At the DFT-r2SCAN level, Zn2PdO4 (P4122) (at 300 K) shows a frequency below which heat is carried (50%) of 51 cm-1 and a frequency below which heat is carried (90%) of 94 cm-1.

At the DFT-PBEsol level, cesium gold copper telluride (Cs$_2$AuCuTe$_2$) (#12) shows an elastic Debye temperature of 90.96 K.

According to DFT-r2SCAN, Na$_2$TmSbS$_4$ (#10) has a distance to the next valence band of 1.18 eV.

At the DFT-r2SCAN level, Gd$_4$Si$_2$O$_7$Se$_3$ (#141) shows an electrons per atom (filled shells, Gd 5d) of 1.4, a band centre from the valence band top (filled shells, Gd 5d) of -3.73 eV, an electrons per atom (filled shells, Gd 4f) of 7.1, a band centre from the valence band top (filled shells, Gd 4f) of -4.76 eV, an electrons per atom (filled shells, Si 3p) of 0.9 and a band centre from the valence band top (filled shells, Si 3p) of -6.53 eV.

At the r2SCAN with HSE06 band edges level, an Al vacancy in mullite-type Bi$_2$Al$_4$O$_9$ (Wyck. 4e, frac. coords 0 0 0.26, defect's lowest-energy growth limit) (remark: further charges may be stable) shows a formation energy with Fermi level in mid gap of 3.67 eV.

According to DFT-r2SCAN, intermetallic LaTi$_2$Sn (#63) has a net moment of 0.2 μB/atom.

At the vdW-DF-cx level, AcAgOTe (P4/nmm) shows a lowest optical phonon at the zone centre (negative if imaginary) of 51.41 cm⁻¹.

According to r2SCAN+rVV10 with HSE06 band edges, I at a substitutional site in tellurium-I (remark: further charges may be stable) has a transition level above valence band (+1/0) of 0.60 eV and a transition level below conduction band (+1/0) of 0.00 eV.